In3GaSe3S (space group R3m) was studied in rev-vdW-DF2, where its unit cell volume (hexagonal axes) equals 678.0 Å³ and its number of formula units Z equals 3.
aluminum (space group #166) was studied in HSE06 hybrid DFT, where its volume of the unit cell (hexagonal axes, 36 atoms) equals 842.0 Å³.
Within r2SCAN meta-GGA, Rb2MgAlGe2 (space group #49) is found to have a unit cell volume of 350.2 Å³ and a number of formula units Z of 2.
rhombohedral Sb2Se3 (space group R-3m) was studied in optB88-vdW, where its conventional cell volume (hexagonal axes) equals 415.5 Å³ and its number of formula units Z equals 3.
Ti3AlB2 (space group #194) was studied in PET-MAD-S 1.6 (machine-learned potential), where its unit-cell volume (Z = 2) equals 165.6 Å³ and its volume per atom equals 13.80 Å³.
FeIn3 (space group #136) was studied in BEEF-vdW, where its unit cell volume equals 351.3 Å³, its number of formula units Z equals 4 and its volume per atom equals 21.95 Å³.
Within MACE-MPA-0 (machine-learned potential), titanium dichloride (space group #225) is found to have a volume of the unit cell of 238.5 Å³ and a number of formula units Z of 4.
ordered CdS0.875Se0.125 (space group #156) was studied in DFT-LDA, where its unit-cell volume (16 atoms) equals 389.8 Å³.
Within r2SCAN+U, Cs3Co2O5 (space group C2) is found to have a cell volume V (Z = 4) of 857.2 Å³ and a volume per atom of 21.43 Å³.
(C3AsN3F8)3(C3AsN3IF7) (space group #1) was studied in HSE06+D3, where its volume of the conventional unit cell (60 atoms) equals 862.8 Å³.
C16N8H48BrCl3 (space group #1) was studied in r2SCAN meta-GGA, where its volume of the unit cell (Z = 1) equals 664.2 Å³ and its volume per atom equals 8.739 Å³.
Within HSE06 hybrid DFT, ordered Mg0.25Cd0.25Zn0.5Te (space group #160) is found to have a cell volume V (hexagonal axes) of 761.8 Å³ and a number of atoms in the cell of 24.
Within r2SCAN meta-GGA, TaMoN (space group #129) is found to have a volume of the unit cell of 74.34 Å³ and a number of formula units Z of 2.
YRh3Al2 (space group #191) was studied in r2SCAN meta-GGA, where its cell volume V equals 100.3 Å³, its number of atoms in the cell equals 6 and its volume per atom equals 16.71 Å³.
Within r2SCAN+rVV10, In3Sn2GeTe6 (space group #12) is found to have a conventional cell volume of 713.3 Å³ and a number of formula units Z of 2.
Within TPSS, TaW7 (space group #123) is found to have a volume of the unit cell of 127.5 Å³, a number of atoms in the cell of 8 and a volume per atom of 15.93 Å³.